At the vdW-DF-cx level, infinite-layer LaNiO₂ shows a total spin moment of 0.00 μB per formula unit.